{"formula": "AgInSb2Se4Te2Tl2", "sg": "P-3m1", "xc": "r2SCAN", "volume of the unit cell (Z = 1) [Å³]": 339.2}
{"formula": "YGa", "sg": "Cmcm", "xc": "HSE12s", "volume of the unit cell (Z = 4) [Å³]": 193.7}
{"formula": "As6B5In", "sg": "Cm", "xc": "GFN1-xTB (tight binding)", "volume of the unit cell [Å³]": 357.5, "number of formula units Z": 2}
{"formula": "CuBiTe2", "sg": "R3m", "xc": "PET-MAD-S 1.6 (machine-learned potential)", "volume of the unit cell (hexagonal axes) [Å³]": 396.8, "number of formula units Z": 3}
{"formula": "RbTe4TlY2", "sg": "P-6m2", "xc": "PBEsol", "volume of the unit cell (8 atoms) [Å³]": 275.8, "volume per atom [Å³]": 34.47}
{"formula": "FeSiTb", "sg": "P4/nmm", "xc": "r2SCAN", "volume of the unit cell [Å³]": 109.4, "number of formula units Z": 2}
{"formula": "Sr3BeN2O", "sg": "P4/mmm", "xc": "r2SCAN", "volume of the unit cell [Å³]": 120.8, "number of formula units Z": 1, "volume per atom [Å³]": 17.25}
{"formula": "RuGa2", "sg": "Fddd", "xc": "HSE06", "volume of the unit cell (24 atoms) [Å³]": 335.4}
{"formula": "AuSiSr", "sg": "P63/mmc", "xc": "r2SCAN", "volume of the unit cell [Å³]": 147.8, "number of formula units Z": 2, "volume per atom [Å³]": 24.63}
{"formula": "Ga2S2Te", "sg": "I41md", "xc": "r2SCAN", "volume of the unit cell [Å³]": 521.3, "number of atoms in the cell": 20}
{"formula": "Rh2PtNiAl4", "sg": "R-3m", "xc": "PET-OMat-S (machine-learned potential)", "volume of the unit cell (hexagonal axes, Z = 3) [Å³]": 324.2}
{"formula": "As2AuPdSr", "sg": "P4/nmm", "xc": "PET-MAD-S 1.6 (machine-learned potential)", "volume of the unit cell (10 atoms) [Å³]": 209.0}